Calculated properties

We ran r2SCAN with HSE06 band edges on Sr on Y's site in Sr2YTaO6 [P21/c] (in the growth that favours it most) and found that its formation energy (EF = Eg/2) is -0.06 eV.

We ran isotropic Eliashberg theory in r2SCAN on Ac3Os [R-3c] and found that its r2SCAN superconducting transition temperature from isotropic Eliashberg theory is 0.0 K.

We ran r2SCAN+rVV10 on L21 InZrAu2 and found that its total magnetic moment per atom is 0.0 μB per atom.

We ran r2SCAN+U on orthorhombic FeCsO2 and found that its NN Fe–O separation is 1.87 Å and its NN Cs–O separation is 3.07 Å.

When gallium arsenide (110) grown on cadmium silicon arsenide (110) is calculated with r2SCAN+rVV10 (remark: not checked against measurements), the hole barrier from GaAs into CdSiAs2 is 0.19 eV and the electron barrier from CdSiAs2 into GaAs is 0.00 eV.

When chromium dioxide (101) on SrAu2O4 (110) is calculated with r2SCAN+rVV10 (remark: this method failed a lab check: work of separation), the work per unit area to separate the interface into two free surfaces is 1.91 J m⁻².

We ran r2SCAN+U on Yb2NiIrO6 [C2/m] and found that its saturation magnetic polarisation Js is 0.10 T and its spin polarization ratio at the Fermi level is -100 %.

We ran r2SCAN+rVV10 on the (101) surface plane of HgBa2S3 [Pnma] (top layer Ba, then S, S and S) and found that its change in distance of the outermost Ba atoms from the slab midplane on relaxation is -0.43 Å.